Calculated properties

HSE06+D3 predicts that PbSnI4 (Pmm2, #25) has a V/N of 40.3 Å^3/atom.